Crystal & Space group & Theory & Net magnetic moment [μB/atom] \\
\hline
Mn3SnBr8 & R-3m, no. 166 & r²SCAN+U+rVV10 & 0.00 \\
Ta3Cr8Si8 & Pnma & r2SCAN & 0.00 \\